First-principles data

With r2SCAN, we obtain for the monoclinic TiCuTe2 (1 0 -1) surface [P21/m] a surface energy γ of 0.22 J/m^2. With r2SCAN, we obtain for the (501) surface of Cs6Al4O8(O2) [Imm2] a surface energy γ of 0.37 J/m^2. With r²SCAN+rVV10, we obtain for the tetragonal ordered Ga0.5Al0.5Sb (0 0 1) surface [P-4m2] a surface energy γ of 0.85 J/m^2. With HSE12, we obtain for the cubic AlIrTiMg (1 1 0) surface [F-43m] (8.8 Å slab) (remark: doubtful: it includes the strain energy of another functional's geometry) a surface energy γ of 2.09 J/m^2. With r2SCAN, we obtain for the rhombohedral Bi3In3Li2 (10-14) surface [R3m] a surface energy γ of 0.34 J/m^2. Calculations on the trigonal Hf6Ba2N9 (0001) surface [P-31m] with r2SCAN yield a surface energy γ of 0.41 J/m^2. With r2SCAN, we obtain for the tetragonal InTiRh2 (1 1 2) surface [I4/mmm] a surface energy γ of 1.57 J/m^2. Calculations on the (0001) surface of D019 Co3Pt [P63/mmc] with r2SCAN yield a surface energy γ of 2.10 J/m^2.